{"compound": "Ba3NiSn4", "space_group": "Pmmn", "method": "r2SCAN meta-GGA", "CIE L*": 70, "CIELAB a* (+ red, − green)": 2, "CIELAB b*": -6, "colour coordinate C* (CIELAB)": 6}
{"compound": "MoTeO₆", "space_group": "R3̄, rhombohedral", "system": "N_O", "method": "r2SCAN with HSE06 band edges", "no. of unpaired electrons for defect charge +3": 0.00, "no. of unpaired electrons for defect charge +2": 1, "no. of unpaired electrons for defect charge +1": 0.00, "no. of unpaired electrons for defect charge -1": 0.00}
{"compound": "HgBiTlTe₃", "space_group": "Cmcm, orthorhombic", "method": "r2SCAN+rVV10", "ΔEf [eV atom⁻¹]": -0.26}
{"compound": "AgLa₅Te₄", "space_group": "Immm, orthorhombic", "method": "r2SCAN+rVV10", "bulk elastic modulus [GPa]": 58}
{"compound": "K₁₁InP₄O₁₆", "space_group": "P1, triclinic", "system": "gap: G0W0", "method": "the Bethe-Salpeter equation (on r2SCAN's bands)", "BSE binding energy of the lowest singlet exciton [eV]": 1.200, "splitting between the lowest singlet and the lowest bright exciton [meV]": 0.000, "splitting between the lowest singlet and the first non-dark singlet [meV]": 0.000, "total oscillator strength of the first bright excitonic transition [per nm³]": 0.89, "lowest bright exciton oscillator strength for optimally polarised light [per nm³]": 2.7, "singlet–triplet exchange splitting of the lowest exciton [meV]": 1513.3}
{"compound": "LiCuO", "space_group": "I4/mmm", "method": "r2SCAN meta-GGA", "VB1–VB2 splitting [eV]": 0.48}
{"compound": "AuAg₂Sr₅", "space_group": "I4/mcm, tetragonal", "method": "r2SCAN meta-GGA", "Re εr at 633 nm wavelength": -9.4, "Im(ε) at 633 nm": 8.2}
{"compound": "CdZnCuTi", "space_group": "Pmmm, orthorhombic", "system": "same cell size and shape as TiCuZnAl", "method": "HSE06 hybrid DFT", "remark": "doubtful: it relaxed to a cell whose proportions differ from the given one's by over 8%", "lowest Γ-point phonon frequency excluding acoustic modes (imaginary reported as negative) [cm-1]": 90.44}
{"compound": "Al₃Zn₃Zr₂", "space_group": "Pmmm, orthorhombic", "method": "r2SCAN meta-GGA", "elastic tensor component C44 [GPa]": 91.3, "elastic tensor component C55 [GPa]": 88.6, "elastic tensor component C66 [GPa]": 87.1}
{"compound": "ordered Ba₀.₇₅Sr₀.₂₅O", "space_group": "Amm2, orthorhombic", "method": "the RPA on formation and cohesion (on r2SCAN's orbitals)", "RPA cohesive energy [eV atom⁻¹]": 4.92, "RPA-calculated E_form [eV atom⁻¹]": -2.83}
{"compound": "SiP", "space_group": "P-3m1", "system": "+1% biaxial strain in the (0001) plane, other dimensions held", "method": "PET-OMat-S+D3(BJ) (machine-learned potential)", "energy difference ΔE with respect to the unstrained lattice [meV per atom]": 2.494, "average of the two in-plane principal stresses (tension taken as positive) [GPa]": 2.047}
{"compound": "PuRb₃Cl₆", "space_group": "P2₁/c, monoclinic", "method": "r2SCAN+U", "volume per atom [Å³ per atom]": 35.4}
{"compound": "ordered Mg₀.₂Cd₀.₈S", "space_group": "I4̄, tetragonal", "system": "Al_Mg, optimal growth conditions for forming the defect", "method": "r2SCAN+rVV10 with HSE06 band edges", "ΔEf(q = +1) with the Fermi energy at the VBM [eV]": -2.12, "ΔEf(q = 0) with the Fermi energy at the VBM [eV]": 0.43}
{"compound": "SiTeSe", "space_group": "C2/m, monoclinic", "method": "r2SCAN+rVV10", "Re εr at 633 nm wavelength": 2.2, "Im(ε) at 633 nm": 3.0}
{"compound": "Fr₆H₂BrCl₃", "space_group": "Cm, monoclinic", "system": "under biaxial strain of -1.5% in the (100) plane", "method": "r2SCAN meta-GGA", "first-shell Cl bond distance (max.) [angstrom]": 3.585, "(100) out-of-plane strain [%]": 1.646}
{"compound": "Cs2LiInBi2", "space_group": "Ibam", "method": "r2SCAN+rVV10", "effective mass of electrons along the crystallographic a axis [mₑ]": 0.33, "electron mass parallel to the c-axis [mₑ]": 0.43, "effective electron mass in the b direction [mₑ]": 1.9}
{"compound": "Zn₂Pd₂ZrMg", "space_group": "P3̄m1, trigonal", "method": "r2SCAN meta-GGA", "unsigned quadrupole coupling constant (QCC) of Zr [MHz]": 15.8, "frequency of the uppermost Zr NQR line [MHz]": 4.74, "Vzz at the Pd nucleus [×10²¹ V/m²]": 8.24, "asymmetry parameter η of the Pd EFG tensor": 0.00, "unsigned quadrupole coupling constant (QCC) of Pd [MHz]": 132, "frequency of the uppermost Pd NQR line [MHz]": 39.5}
{"compound": "Sn₂Pd₆Sr₃", "space_group": "Im3̄m, cubic", "method": "r2SCAN meta-GGA", "DOS at EF with SOC [per eV per atom]": 0.60}
{"compound": "δ-GeS₂", "system": "Cl_S, position 16d, fractional coordinates 0, 0.25, 0.01, growth limit with the lowest E_form for this defect", "method": "r2SCAN+rVV10 with HSE06 band edges", "ΔEf(q = +1) with the Fermi energy at the VBM [eV]": -0.67, "ΔEf(q = 0) with the Fermi energy at the VBM [eV]": 1.27, "ΔEf(q = -1) with the Fermi energy at the VBM [eV]": 3.48, "ΔEf(q = -2) with the Fermi energy at the VBM [eV]": 7.06, "ΔEf(q = -3) with the Fermi energy at the VBM [eV]": 10.90}
{"compound": "RhPt6Ag", "space_group": "P4/mmm", "method": "r2SCAN meta-GGA", "Drude plasma frequency [eV]": 5.93, "rms band velocity at the Fermi level [×10⁵ m/s]": 4.60, "ρ0λ product [×10⁻¹⁶ Ω m²]": 7.38, "minimum plasma energy ħω_p [eV]": 5.26, "max. plasma freq. [eV]": 6.24, "product of resistivity and electron mean free path along the most favourable axis [×10⁻¹⁶ Ω m²]": 6.72}
{"compound": "MoSe₂", "space_group": "Pnnm, orthorhombic", "method": "PBEsol+DMFT", "largest screened d-shell local moment in the paramagnetic phase [Bohr magnetons]": 0.222, "instantaneous d-shell moment (maximum over sites) [Bohr magnetons]": 1.794, "mass enhancement m*/m": 1.196}
{"compound": "Ta₃Ti₂Si₄", "space_group": "P2₁/c, monoclinic", "method": "optB88-vdW", "remark": "doubtful: it includes the strain energy of another functional's geometry", "ΔEf [eV atom⁻¹]": -0.57}
{"compound": "AlK₃Cs₆Sb₄", "space_group": "P6₃/mmc, hexagonal", "system": "(0001) facet, outermost layer a half layer of Cs, subsurface Sb, from the bulk band edges", "method": "r2SCAN+rVV10", "surface EA [eV]": 1.20}
{"compound": "Sn₂Nb₃ZrC₂", "space_group": "P3m1, trigonal", "method": "r2SCAN meta-GGA", "orbital-resolved DOS at EF for Zr 4d (eV⁻¹ per Zr atom)": 0.62, "orbital-resolved DOS at EF for Nb 4d (eV⁻¹ per Nb atom)": 0.87, "orbital-resolved DOS at EF for Sn 5s (eV⁻¹ per Sn atom)": 0.043, "orbital-resolved DOS at EF for Sn 5p (eV⁻¹ per Sn atom)": 0.22, "orbital-resolved DOS at EF for C 2p (eV⁻¹ per C atom)": 0.095}